Computed values

Fm-3m ZrN(100) on Pnma YCuS2(100) by r²SCAN+rVV10 (remark: this method failed a lab check: work of separation) -> interfacial work of separation 0.80 J m⁻²
cubic barium titanium sulfide (space group Pm-3m) by PET-MAD-S 1.6 (machine-learned potential) -> E_f -1.96 eV atom⁻¹
cubic Al1 Mn4 Mo1 (space group F-43m) by DFT-r2SCAN -> DOS at the Fermi level 0.63 per eV per atom
tetragonal Ca1 Mg1 Sb1 (space group I4/mmm) by DFT (LDA) -> average volume per atom 25.0 Å^3/atom